Formula; Space group; System; Functional; Result
Fe₄Co₈AlSi₃; R3̄m, #166; -; DFT (r2SCAN); "shear modulus 124 GPa; Young's modulus 314 GPa; Poisson ratio 0.27; density 7.57 g/cm³; hydrostatic bulk modulus 226 GPa; universal anisotropy index 0.54"
Ba2ZnF6; Cmce; (001) surface, ending in half a plane of F over F, from the bulk band edges; DFT (r2SCAN); surface ionization energy 7.31 eV